| crystal | space group | functional | unit cell volume [Å³] | number of atoms in the cell |
|---|---|---|---|---|
| VPd12Ga3 | #123 | DFT-r2SCAN | 233.8 | 16 |